| Crystal | Space group | Functional | Remark | Result |
|---|---|---|---|---|
| V-Mn-Al compound VMn4Al3 | P4/mmm | r2SCAN meta-GGA | - | total spin moment 10.97 μB/formula unit |
| Li2Be2SbAs | P3m1 | r2SCAN meta-GGA | - | magnetic moment per formula unit 0.00 μB |
| rubidium niobium chloride (Rb2NbCl6) | Fm-3m | r2SCAN+rVV10 | - | total spin moment per formula unit 1.00 μB |
| lanthanum aluminum chromium oxide (La6AlCrO2) | Fm-3m | WC | another spin order may be lower | total spin moment 4.17 μB per formula unit |
| weberite-type calcium pyroantimonate | - | r2SCAN meta-GGA | - | magnetic moment 0.00 μB per formula unit |
| Li-Lu-Pt compound LiLu2Pt3 | P63/mmc | r2SCAN meta-GGA | - | total spin moment 0.00 μB/formula unit |
| magnesium bismuth nitride (Mg2BiN) | P63/mmc | r2SCAN meta-GGA | - | total magnetic moment 0.00 μB per formula unit |
| barium copper selenide (Ba2CuSe3) | Amm2 | r2SCAN meta-GGA | - | magnetic moment 0.00 μB/formula unit |
| PrAlH6 | R-3m | HSE06 hybrid DFT | other calculations of this phase find no net moment | total spin moment per formula unit 2.0 μB |
| Ti-Ta-Re-Au compound TiTaReAu | P4/nmm | DFT (PBEsol) | - | magnetic moment per formula unit 0.00 μB |
| chromium antimony trisulfide | P3m1 | DFT (PBE) | another spin order may be lower | total spin moment 3.0 μB/formula unit |
| KMnI3 | P63/mmc | TPSS | - | magnetic moment 0.00 μB per formula unit |
| potassium lithium palladium fluoride (K2LiPdF6) | I4/mmm | r2SCAN meta-GGA | - | total spin moment 0.00 μB/formula unit |
| Ba2La(CO3)3F | P21/m | r2SCAN meta-GGA | - | magnetic moment 0.00 μB/formula unit |
| Nb6Fe7 μ phase | - | r2SCAN meta-GGA | other calculations of this phase find no net moment | total magnetic moment 14.55 μB/formula unit |
| RbMgCoF6 | Imma | r2SCAN meta-GGA | - | M_tot per f.u. 0.00 μB |